DFT results

RPBE run on GeTa (space group P6_3/mmc, hexagonal) finished: volume of the conventional unit cell (Z = 2) = 90.88 Å³, volume per atom = 22.72 Å³
GGA-PBEsol run on AsNbP (space group C2/m, monoclinic) finished: volume of the conventional unit cell = 201.1 Å³, number of atoms in the cell = 12, volume per atom = 16.76 Å³
GGA-PBEsol run on cristobalite-type AsBO4 finished: volume of the conventional unit cell = 139.3 Å³, number of atoms in the cell = 12, volume per atom = 11.61 Å³
GGA-PBEsol run on B2NbTi (space group Amm2, orthorhombic) finished: volume of the conventional unit cell (Z = 2) = 86.38 Å³
AM05 run on BeHg2O5Zn2 (space group C2/m, monoclinic) finished: volume of the conventional unit cell = 234.9 Å³, number of formula units Z = 2
rev-vdW-DF2 run on I4STl6 (space group P4/mnc, tetragonal) finished: volume of the conventional unit cell (22 atoms) = 819.1 Å³
GGA-PBEsol run on AlBiO6Sr2 (space group I4/m, tetragonal) finished: volume of the conventional unit cell (Z = 2) = 249.5 Å³
GGA-PBEsol run on CoCu3NiTa (space group R3m, rhombohedral) finished: volume of the conventional unit cell (hexagonal axes) = 215.0 Å³, number of formula units Z = 3
GGA-PBEsol run on InGaTe2 (space group R-3m) finished: volume of the conventional unit cell (hexagonal axes) = 319.5 Å³, number of formula units Z = 3, volume per atom = 26.63 Å³
HSE run on In2TeS4 (space group I4/m) finished: volume of the conventional unit cell (14 atoms) = 383.0 Å³, volume per atom = 27.36 Å³
DFT-LDA run on 8H-CSi finished: volume of the conventional unit cell (Z = 8) = 161.2 Å³
r²SCAN run on Hf3O5 (space group I-4m2, tetragonal) finished: volume of the conventional unit cell = 190.7 Å³, number of atoms in the cell = 16
r²SCAN run on Gd2O2Se3V2 (space group P3m1, trigonal) finished: volume of the conventional unit cell (9 atoms) = 165.0 Å³
GGA-PBE run on MoTi (space group Cmmm, orthorhombic) finished: volume of the conventional unit cell = 63.89 Å³, number of atoms in the cell = 4, volume per atom = 15.97 Å³
r2SCANh run on O4Ti2V (space group C2/c, monoclinic) finished: volume of the conventional unit cell (Z = 4) = 309.7 Å³, volume per atom = 11.06 Å³
r2SCAN+rVV10 run on Bi3Ni3Ti2 (space group Fddd, orthorhombic) finished: volume of the conventional unit cell = 2469 Å³, number of formula units Z = 16
r2SCAN+D4 run on AlZrTe3 (space group R3m) finished: volume of the conventional unit cell (hexagonal axes) = 455.1 Å³, number of formula units Z = 3
GGA-PBEsol run on PdZn8 (space group I4/mmm) finished: volume of the conventional unit cell = 246.7 Å³, number of atoms in the cell = 18
optPBE-vdW run on Co2NiPtTi2W2 (space group Cmmm, orthorhombic) finished: volume of the conventional unit cell = 221.2 Å³, number of formula units Z = 2
GGA-PBEsol run on AlIn7P3As2Sb3 (space group Pm) finished: volume of the conventional unit cell = 459.8 Å³, number of formula units Z = 1
r²SCAN run on HgS (space group R3m, rhombohedral) finished: volume of the conventional unit cell (hexagonal axes, Z = 9) = 469.1 Å³
HSE06+D3 run on Co3S4 (space group Fd-3m, cubic) finished: volume of the conventional unit cell = 840.6 Å³, number of atoms in the cell = 56
optB88-vdW run on Bi2GaSe4 (space group R-3m) finished: volume of the conventional unit cell (hexagonal axes, Z = 3) = 571.6 Å³
SevenNet-0 (machine-learned potential) run on TaNb3O10 (space group Pm) finished: volume of the conventional unit cell = 262.9 Å³, number of atoms in the cell = 14